| formula | symmetry | method | remark | result |
|---|---|---|---|---|
| W₂SeTe₃ | P3m1, trigonal | rVV10 | - | volume of the conventional unit cell 151.3 Å³; number of formula units Z 1 |
| Mg2GaBiO6 | R3 | AM05 | - | volume of the conventional unit cell (hexagonal axes) 331.2 Å³; number of atoms in the cell 30 |
| CsCu₃S₂ | P3̄m1, trigonal | r²SCAN+rVV10 | - | volume of the conventional unit cell (Z = 1) 157.4 Å³ |
| SrPb₄Bi₅Cu₅O₁₀Se₅ | P4/n, tetragonal | r²SCAN+rVV10 | - | volume of the conventional unit cell 1080 Å³; number of formula units Z 2; volume per atom 18.00 Å³ |
| K₄Mg₄As₂BiSb | I4mm, tetragonal | DFT-r2SCAN | - | volume of the conventional unit cell (24 atoms) 713.6 Å³ |
| Pd₃Tl₂Se₂ | R3̄m, rhombohedral | DFT-r2SCAN | - | volume of the conventional unit cell (hexagonal axes) 446.2 Å³; number of atoms in the cell 21 |
| Ni₇P₄ | P6̄m2, hexagonal | DFT-r2SCAN | - | volume of the conventional unit cell 124.7 Å³; number of formula units Z 1; volume per atom 11.34 Å³ |
| CsSbCl₆ | R3̄m, rhombohedral | DFT-r2SCAN | - | volume of the conventional unit cell (hexagonal axes, Z = 3) 771.6 Å³ |
| Be4Si2O7(OH)2 | Cmc21 | DFT-PBEsol | - | volume of the conventional unit cell (68 atoms) 604.5 Å³ |
| Co4GaAlSn2 | Pmmm | DFT-r2SCAN | - | volume of the conventional unit cell 106.9 Å³; number of formula units Z 1 |
| BaHf7AsO16 | P1 | DFT-r2SCAN | - | volume of the conventional unit cell 322.5 Å³; number of atoms in the cell 25 |
| Y₂MoO₅ | Pnma, orthorhombic | r²SCAN+U | - | volume of the conventional unit cell 363.8 Å³; number of formula units Z 4 |
| LiSc3O4 | I4/mmm | DFT-r2SCAN | - | volume of the conventional unit cell 165.6 Å³; number of formula units Z 2 |
| TlCu₂GaSe₄ | Pmn2₁, orthorhombic | DFT-r2SCAN | - | volume of the conventional unit cell (16 atoms) 379.0 Å³ |
| YAl | Cmcm | HSE03 | doubtful: it relaxed to a cell whose proportions differ from the given one's by over 8% | volume of the conventional unit cell (Z = 4) 200.7 Å³ |
| Ni3O4 | Fd-3m | DFT-r2SCAN | - | volume of the conventional unit cell 533.7 Å³; number of atoms in the cell 56 |
| NbCu | P6₃/mmc, hexagonal | MACE-MPA-0 (machine-learned potential) | - | volume of the conventional unit cell 67.40 Å³; number of formula units Z 2; volume per atom 16.85 Å³ |
| ordered Zr₀.₅Ti₀.₅NbSi₂ | Pmm2, orthorhombic | PET-OMat-S (machine-learned potential) | - | volume of the conventional unit cell 130.7 Å³; number of atoms in the cell 8 |
| LiTl₂In₃F₁₂ | C2, monoclinic | r²SCAN+rVV10 | - | volume of the conventional unit cell 638.6 Å³; number of atoms in the cell 36 |
| PbCdS₂ | P4/mmm, tetragonal | DFT-PBE | - | volume of the conventional unit cell 95.70 Å³; number of atoms in the cell 4; volume per atom 23.93 Å³ |
| In₂O₃ | C2/m, monoclinic | PBE0 | - | volume of the conventional unit cell 365.0 Å³; number of atoms in the cell 30 |
| Fe₂CrTi₂O₈ | Pc, monoclinic | r²SCAN+U | - | volume of the conventional unit cell 265.2 Å³; number of formula units Z 2 |
| Pd2Ni6GeSi3 | Pm | SevenNet-l3i5 (machine-learned potential) | - | volume of the conventional unit cell (12 atoms) 147.0 Å³; volume per atom 12.25 Å³ |
| Cs₂Na₂HgP₂ | R3̄m, rhombohedral | PET-OMat-S+D3(BJ) (machine-learned potential) | - | volume of the conventional unit cell (hexagonal axes) 731.3 Å³; number of atoms in the cell 21 |
| RhIn₂ | Fm3̄m, cubic | PET-MAD-S 1.6 (machine-learned potential) | - | volume of the conventional unit cell (Z = 4) 253.4 Å³; volume per atom 21.12 Å³ |
| Zr₂W₃B₃ | P3̄m1, trigonal | DFT-r2SCAN | - | volume of the conventional unit cell (Z = 2) 220.6 Å³ |
| Mo2Ru5Co | P4/mmm | SevenNet-0 (machine-learned potential) | - | volume of the conventional unit cell 112.3 Å³; number of atoms in the cell 8 |
| NiCuAl₃Ge | R3m, rhombohedral | DFT-r2SCAN | - | volume of the conventional unit cell (hexagonal axes) 274.9 Å³; number of atoms in the cell 18 |
| bcc Al | - | SevenNet-l3i5 (machine-learned potential) | - | volume of the conventional unit cell (2 atoms) 33.37 Å³ |
| TiNi₂Pt | P4/mmm, tetragonal | mBEEF | - | volume of the conventional unit cell (4 atoms) 49.87 Å³ |
| Sr2WO5 | Pnma | DFT-HSE06 | - | volume of the conventional unit cell (Z = 4) 439.0 Å³ |
| Co₆BGa₂ | P6̄2m, hexagonal | DFT-PBEsol | - | volume of the conventional unit cell (9 atoms) 95.06 Å³ |